DFT results

formula & space group & system & functional & remark & defect formation energy with E$_{F}$ halfway between the VBM and CBM [eV] \\
\hline
Ag$_{2}$HgGeTe$_{2}$S$_{2}$ & C2, #5 & H$_{i}$, in the growth that favours it most & r²SCAN+rVV10 with HSE06 band edges & - & 1.01 \\
Zn$_{2}$VN$_{3}$ & Cmc2$_{1}$, #36 & C$_{N}$, site 4a at 0 0.35 0.85, in equilibrium with the phases into which the crystal would decompose & r²SCAN with HSE06 band edges & - & 2.90 \\
HgZn$_{2}$S$_{3}$ & Fdd2, #43 & V$_{Hg}$, in the growth that favours it most & r²SCAN with HSE06 band edges & - & 1.56 \\
AgZnInSe3 & Cm & Li on Zn's site, in the growth that favours it most & r²SCAN+rVV10 with HSE06 band edges & further charges may be stable & 0.19 \\
Ba$_{3}$Ca$_{2}$Si$_{2}$N$_{6}$ & C2/c, #15 & O$_{N}$, site 8f at 0.06 0.45 0.37, in the growth that favours it most & r²SCAN with HSE06 band edges & further charges may be stable & 0.26 \\
Mg$_{3}$ZnTe$_{4}$ & P$\bar{4}$3m, #215 & Al$_{Zn}$, in the growth that favours it most & r²SCAN+rVV10 with HSE06 band edges & - & 0.04 \\
Ca2ZnN2 & I4/mmm & N on Zn's site, in the growth that favours it most & r²SCAN with HSE06 band edges & further charges may be stable & 1.99 \\
Au3ScO6 & P-1 & Au vacancy, site 1e at 0.5 0.5 0, in equilibrium with the phases into which the crystal would decompose & r²SCAN with HSE06 band edges & further charges may be stable & 3.69 \\
Cu$_{2}$CdGeTeSe$_{3}$ & Cm, #8 & Se$_{Te}$, in the growth that favours it most & r²SCAN+rVV10 with HSE06 band edges & - & -0.08 \\
Tm$_{4}$O$_{4}$(BO$_{3}$)Cl & P2$_{1}$/c, #14 & N$_{O}$, site 4e at 0.27 0.11 0.96, in the growth that favours it most & r²SCAN with HSE06 band edges & - & 1.67 \\
Sn$_{3}$O$_{4}$ (tritin tetroxide) & P2$_{1}$/c, #14 & Cl$_{O}$, site 4e at 0.23 0.68 0.5, in the growth that favours it most & r²SCAN+rVV10 with HSE06 band edges & - & 1.23 \\
Sr$_{2}$ZnSbP & P2$_{1}$/m, #11 & Li$_{Zn}$, in the growth that favours it most & r²SCAN+rVV10 with HSE06 band edges & - & 0.51 \\